Zn2WMoN4 (P-6m2) by DFT (r2SCAN) -> bulk-to-shear modulus ratio 2.29, longitudinal sound velocity v$_{L}$ 6.72 km s⁻¹, sound velocity v$_{T}$ (shear mode) 3.53 km s⁻¹, average acoustic velocity 3.95 km s⁻¹, T$_{Debye}$ 549 K, minimum lattice contribution to the thermal conductivity 1.7 W m⁻¹ K⁻¹
ScZnGa (No. 194) by DFT (r2SCAN) -> volume-normalized absorption cross section of a small nanosphere in water (400–700 nm) 16 μm²/μm³, volume-normalized absorption cross section of a small nanosphere in water (700–1350 nm) 6.5 μm²/μm³
C$_{24}$H$_{20}$N$_{4}$ (No. 121) by r²SCAN+rVV10 -> bulk-to-shear modulus ratio 2.16, longitudinal sound velocity v$_{L}$ 4.03 km s⁻¹, sound velocity v$_{T}$ (shear mode) 2.15 km s⁻¹, average acoustic velocity 2.40 km s⁻¹, T$_{Debye}$ 343 K, minimum lattice contribution to the thermal conductivity 1.1 W m⁻¹ K⁻¹
Nb$_{2}$ZnGa$_{5}$ (No. 115), no spin by DFT (r2SCAN) -> density 7.97 g cm⁻³, cohesive energy of the solid 3.91 eV per atom, N(E$_{F}$) 0.245 per eV per atom
Sc$_{3}$P$_{2}$S (No. 71) by DFT (r2SCAN) -> E$_{f}$ -1.90 eV per atom
Li$_{4}$SrAs$_{2}$ (No. 166), on the lattice of Li4SrP2 by hybrid DFT (HSE06) -> calculated smallest direct gap 2.213 eV
NaVO$_{2}$(IO$_{3}$)$_{2}$·H$_{2}$O (No. 4) by r²SCAN+rVV10 -> absolute value of eQV_zz/h at the vanadium nucleus 5.82 MHz, max. NQR freq. (V) 1.18 MHz
YFeSi$_{3}$ (No. 107) by DFT (r2SCAN) -> Y 4d PDOS at E$_{F}$ (states/eV/Y atom) 0.24, Fe 3d PDOS at E$_{F}$ (states/eV/Fe atom) 0.83, Si 3p PDOS at E$_{F}$ (states/eV/Si atom) 0.17